First-principles data

Formula	Symmetry	Method	Result
ZrNF	#14	r2SCAN+rVV10	unit-cell volume 150.7 Å³; number of atoms in the cell 12
sodium indium oxide (Na₅InO₄)	#59	HSE	unit-cell volume (20 atoms) 305.8 Å³; volume per atom 15.29 Å³
zirconium titanium oxide (ZrTiO₄)	#11	MACE-MPA-0 (machine-learned potential)	unit-cell volume 145.8 Å³; number of atoms in the cell 12; volume per atom 12.15 Å³
Fe-Co-Pt-Ni compound FeCoPtNi	#99	EAM (force field)	unit-cell volume 47.39 Å³; number of atoms in the cell 4
LaMgNTe	#160	HSE06+D3	unit-cell volume (hexagonal axes) 276.8 Å³; number of atoms in the cell 12
pyrochlore iridate Nd₂Ir₂O₇	-	GGA-PBEsol	unit-cell volume (Z = 8) 1104 Å³; volume per atom 12.55 Å³
KRbCl4F2	P4/mmm	GGA-PBEsol	unit-cell volume (8 atoms) 203.0 Å³; volume per atom 25.38 Å³
CdTe	Pm-3n	r2SCAN+rVV10	unit-cell volume 520.0 Å³; number of atoms in the cell 12
barium strontium oxide (BaSr₅O₆)	#65	r²SCAN	unit-cell volume (Z = 2) 429.8 Å³
bismuth telluride (Bi₂Te₃)	#194	vdW-DF-cx	unit-cell volume 348.6 Å³; number of formula units Z 2; volume per atom 34.86 Å³
lithium bismuth copper oxide (Li₂BiCu₄O₈)	#13	r²SCAN	unit-cell volume 348.3 Å³; number of formula units Z 2
magnesium molybdenum oxide (Mg₂MoO₅)	#2	r²SCAN	unit-cell volume 174.2 Å³; number of atoms in the cell 16; volume per atom 10.89 Å³
sodium cobalt oxide (Na₄Co₃O₈)	#213	r2SCAN+U	unit-cell volume (60 atoms) 640.2 Å³; volume per atom 10.67 Å³
nickel palladium neptunium oxide (Ni₂PdNpO₈)	#65	r2SCAN+U	unit-cell volume (24 atoms) 266.2 Å³
potassium sodium manganese hydride (KNaMnH₆)	#216	MACE-MPA-0 (machine-learned potential)	unit-cell volume (36 atoms) 487.0 Å³; volume per atom 13.53 Å³
niobium tungsten oxide (Nb₃WO₈)	#65	GGA-PBEsol	unit-cell volume 275.7 Å³; number of atoms in the cell 24
cadmium lead oxide (CdPbO₂)	#99	vdW-DF-C09	unit-cell volume (4 atoms) 66.55 Å³
ZnIn2SnSb4	I-42m	GGA-PBEsol	unit-cell volume 525.6 Å³; number of atoms in the cell 16
Ta2W2S7Te	P3m1	r2SCAN+D3(BJ)	unit-cell volume (12 atoms) 232.1 Å³
cesium rubidium indium chloride (Cs₂RbInCl₆)	#1	r2SCAN+rVV10	unit-cell volume (10 atoms) 343.7 Å³
FePtB2	Amm2	GGA-PBEsol	unit-cell volume (Z = 2) 73.90 Å³
Na₂Fe(CO₃)(SO₄)	#11	r2SCAN+U	unit-cell volume (Z = 2) 310.6 Å³
scandium tantalum oxide (Sc₆TaO₁₂)	#148	MACE-MPA-0 (machine-learned potential)	unit-cell volume (hexagonal axes, 57 atoms) 675.4 Å³
Sr-Rh-Ga compound SrRhGa	#129	r2SCAN+rVV10	unit-cell volume (6 atoms) 140.5 Å³